DFT results

According to r²SCAN, the barium hafnium nitride BaHf₄N₆ in Cmmm, orthorhombic has a unit cell volume of 364.5 Å³ and a number of atoms in the cell of 22. According to GGA-PBEsol, Cd₂SeTe₂Zn in P3m1, trigonal has a volume of the unit cell (6 atoms) of 179.8 Å³ and a volume per atom of 29.96 Å³. According to GGA-PBE, Al₂Ga₂GeO₈ in Cm, monoclinic has a conventional cell volume of 280.4 Å³ and a number of formula units Z of 2. At the GGA-PBEsol level, Mg₃ZrTi₂Pd₆ intermetallic in Immm, orthorhombic shows a cell volume of 381.6 Å³ and a number of formula units Z of 2. At the r²SCAN level, Ta₃VRh₂ intermetallic in Fmm2, orthorhombic shows a conventional cell volume (24 atoms) of 392.5 Å³. According to r²SCAN, Ag₇Au₃Ga intermetallic in P3m1, trigonal has a volume of the conventional unit cell (11 atoms) of 199.5 Å³ and a volume per atom of 18.14 Å³. According to GGA-PBEsol, wurtzite BrLi has a unit cell volume of 98.01 Å³ and a number of formula units Z of 2. According to optB88-vdW, LuAg2 in I4/mmm has a unit cell volume (6 atoms) of 123.9 Å³. According to r²SCAN, the cesium lithium magnesium hydride CsLiMgH₄ in R3m, rhombohedral has a cell volume V (hexagonal axes, 84 atoms) of 1263 Å³. At the r2SCAN+rVV10 level, AlAs₂GaGeSi in P6₃mc, hexagonal shows a unit-cell volume (12 atoms) of 265.6 Å³. According to PW91, In2ScAlO6 in Cm has a volume of the unit cell of 245.6 Å³ and a number of atoms in the cell of 20. At the r²SCAN level, LaGaAl intermetallic in P-6m2, hexagonal shows a unit cell volume of 74.10 Å³ and a number of formula units Z of 1. At the PET-OMat-S (machine-learned potential) level, EuMg₂Ag intermetallic in Cmcm, orthorhombic shows a unit cell volume of 411.9 Å³ and a number of atoms in the cell of 16. According to r²SCAN, CaPtAuIn₂ intermetallic in P4/nmm, tetragonal has a volume of the conventional unit cell (10 atoms) of 230.0 Å³. According to rev-vdW-DF2, GeMgO₂ in P4mm, tetragonal has a unit cell volume (12 atoms) of 183.8 Å³. At the GAM level, Al₃Au₄Zn intermetallic in P4/mmm, tetragonal shows a unit cell volume (Z = 1) of 133.1 Å³.